Simulation summary

[PET-OMAD-S (machine-learned potential)] W2Ru5 (R-3m): lowest zone-centre optic mode frequency (negative when imaginary) = 52.86 cm⁻¹
[MACE-MPA-0 (machine-learned potential)] CdAlGaSe2Te2 (C2): lowest zone-centre optic mode frequency (negative when imaginary) = 53.10 cm⁻¹
[AM05] cubic spinel Zn2SiO4: lowest zone-centre optic mode frequency (negative when imaginary) = 97.33 cm⁻¹
[DFT (PBEsol)] Al5 N2 P3 (R3m, no. 160), -2.4% uniaxial strain along [11-20]: lowest zone-centre optic mode frequency (negative when imaginary) = 66.31 cm⁻¹
[r2SCAN meta-GGA] Au1 S8 Sc5 (F-43m, no. 216): lowest zone-centre optic mode frequency (negative when imaginary) = 51.49 cm⁻¹, average κL at 300 K = 0.896 W/(m·K), orientation-averaged phonon thermal conductivity at 300 K for isotopically pure material = 0.897 W/(m·K)
[DFT (PBEsol)] Ag2 Si1 Te4 Zn1 (I-4, no. 82): lowest zone-centre optic mode frequency (negative when imaginary) = 28.72 cm⁻¹
[vdW-DF2] Hf1 Se4 V1 (P2/m, no. 10): lowest zone-centre optic mode frequency (negative when imaginary) = 46.85 cm⁻¹
[rVV10] FeS (P4/nmm), +2% uniaxial strain along [100], other dimensions held: lowest zone-centre optic mode frequency (negative when imaginary) = 237.5 cm⁻¹
[DFT (PBEsol)] C1 Ta1 Ti3 (Pm-3m, no. 221): lowest zone-centre optic mode frequency (negative when imaginary) = 159.6 cm⁻¹
[r2SCAN meta-GGA] As1 Au1 Na2 (Cmcm, no. 63): lowest zone-centre optic mode frequency (negative when imaginary) = 45.65 cm⁻¹, average κL at 300 K = 1.310 W/(m·K), orientation-averaged phonon thermal conductivity at 300 K for isotopically pure material = 1.310 W/(m·K)
[HSE06 hybrid DFT] Na4 P2 Ra1 (R-3m, no. 166): lowest zone-centre optic mode frequency (negative when imaginary) = 57.18 cm⁻¹
[optB88-vdW] I2 Pb2 Te1 (R-3m, no. 166): lowest zone-centre optic mode frequency (negative when imaginary) = 36.94 cm⁻¹
[r2SCAN+D3(BJ)] Ge1 I1 K1 O6 (P312, no. 149), +2.4% uniaxial strain along [1-100], other dimensions held: lowest zone-centre optic mode frequency (negative when imaginary) = 109.1 cm⁻¹, mean clamped-ion dielectric constant = 2.940, long-wavelength refractive index n∞ averaged over polarisation directions = 1.715
[HSE06 hybrid DFT] LaPtSn (P-6m2), -3.6% biaxial strain in the (11-20) plane: lowest zone-centre optic mode frequency (negative when imaginary) = 88.96 cm⁻¹
[r2SCAN meta-GGA] Ge1 Mn1 Rh1 Ti1 (F-43m, no. 216), +0.8% biaxial strain in the (001) plane: lowest zone-centre optic mode frequency (negative when imaginary) = 209.0 cm⁻¹
[DFT (PBEsol)] Cd1 Pb3 Te4 (Cmmm, no. 65): lowest zone-centre optic mode frequency (negative when imaginary) = 21.34 cm⁻¹
[HSE06 hybrid DFT] Cd5 S1 Se1 Te3 (R3m, no. 160), +1.6% uniaxial strain along [0001]: lowest zone-centre optic mode frequency (negative when imaginary) = 22.83 cm⁻¹
[EAM (force field)] Ag3 Cu4 Ni1 (P2/m, no. 10): lowest zone-centre optic mode frequency (negative when imaginary) = -28.22 cm⁻¹
[HSE06 hybrid DFT] Pb2AlTaO6 (Fm-3m), at 1.5 GPa: lowest zone-centre optic mode frequency (negative when imaginary) = 22.43 cm⁻¹
[HSE06 hybrid DFT] Ir1 Rh3 (Pm-3m, no. 221), +3% uniaxial strain along [001]: lowest zone-centre optic mode frequency (negative when imaginary) = 149.8 cm⁻¹
[MEAM (force field)] Pt1 V1 (P4/mmm, no. 123): lowest zone-centre optic mode frequency (negative when imaginary) = 251.0 cm⁻¹
[r2SCAN meta-GGA] Mg2 S4 Te1 Zn3 (R3m, no. 160): lowest zone-centre optic mode frequency (negative when imaginary) = 30.39 cm⁻¹, average κL at 300 K = 7.058 W/(m·K), in-plane (⊥ c) lattice thermal conductivity at 300 K = 8.859 W/(m·K), orientation-averaged phonon thermal conductivity at 300 K for isotopically pure material = 7.311 W/(m·K)
[DFT (PBEsol)] In1 Ta3 (P4/mmm, no. 123): lowest zone-centre optic mode frequency (negative when imaginary) = 110.4 cm⁻¹, phonon resistivity ρph perpendicular to c at T = 300 K = 22.20 μΩ-cm, c-axis electron-phonon resistivity at 300 K = 42.84 μΩ-cm, EPC constant λ = 0.304, electronic mean free path at T = 300 K = 6.572 nm
[optB88-vdW] Cu1 Ga1 Ir1 Pd1 (F-43m, no. 216), at 2.5 GPa: lowest zone-centre optic mode frequency (negative when imaginary) = 140.5 cm⁻¹